Formula  Symmetry  Case  Theory  Remark  Result
W2CSe2  R-3m  -  rVV10  -  lowest optical phonon frequency at Γ (imaginary shown as negative) 100.3 cm-1
Sc4As3Se  Cmmm  -  r²SCAN  -  r2SCAN λ⟨ω²⟩ with spin-orbit correction where applied 115 meV²; Allen-Dynes logarithmic average frequency ω_ln (r2SCAN, any SOC correction included) 23.7 meV; J_d (clean limit) 0.00 MA/cm²
PuHCl6  C2/c  -  r2SCAN+rVV10  -  valence band effective density of states N_v at 300 K 5.9e+20 cm^-3; separation of the two highest valence bands in the VBM spin channel 0.00 eV; separation of the valence-band edges of the two spin channels 0.20 eV
Pd4CuZn8  Pmm2  -  r²SCAN  -  reflectance at 450 nm 55 %; reflectance at 550 nm 63 %; reflectance at 633 nm 71 %; reflectance at 650 nm 72 %
YBr3  R-3  -  r2SCAN+rVV10  -  average net Bader charge per Y atom 2.09 e; average net Bader charge per Br atom -0.70 e
Fr3Br2F  Cmcm  -  r2SCAN+rVV10  -  average QTAIM atomic volume of Fr 43.6 Å³; average QTAIM atomic volume of Br 45.4 Å³; average QTAIM atomic volume of F 19.5 Å³
Au2B  P63/mmc  -  PBEsol  without LO-TO splitting  highest optical phonon frequency at Γ 417 cm-1
MgCdSi2P4  I-4  electrons  HSE06 + spin-orbit coupling  -  max. power factor/τ (T = 300 K) 6.9 ×10¹⁰ W/(m K² s); max. power factor/τ (T = 600 K) 23 ×10¹⁰ W/(m K² s); max. power factor/τ (T = 900 K) 44 ×10¹⁰ W/(m K² s)
Ca2AuGe2Si  Fmmm  -  r²SCAN  -  unscreened free-electron (Drude) plasma energy 2.07 eV; lowest principal unscreened plasma frequency 1.69 eV; lowest bulk plasmon energy 13.44 eV; solar energy absorption of an opaque layer 55 %; luminous transmittance of a 10 nm thick film 22 %; width of the energy range where the principal components of Re ε differ in sign 0.00 eV
La2Os4Ga3CuC2  I4mm  -  PBEsol  -  transverse sound velocity v_t of the polycrystalline aggregate 3.119 km/s; Debye temperature from elastic constants 412.3 K
Zn2SnSiAs4  I-42m  electrons  r2SCAN + spin-orbit coupling  The undoped crystal's own electrons and holes change the coefficient by 10 μV/K or more up to 10¹⁸ per cm³ at 600 K and up to 10¹⁹ at 900 K, and the second set's often at heavier doping and lower temperature too. Those values hang on the gap, and on giving electrons and holes the same relaxation time. r2SCAN usually makes a gap too narrow. HSE06 gives these bands a gap of 0.69 eV  Seebeck coefficient α for a doping density of 1e+18/cm³ at 600 K -274 μV/K; Seebeck coefficient α for a doping density of 1e+19/cm³ at 600 K -240 μV/K; Seebeck coefficient α for a doping density of 1e+20/cm³ at 600 K -97 μV/K
Fm-3m Cu(100) on Fm-3m TbAs(100)  -  -  r2SCAN+rVV10  -  work of separation W_sep 1.96 J/m2; smallest cross-interface atomic separation 2.50 angstrom; work function of Cu minus that of TbAs 0.591 eV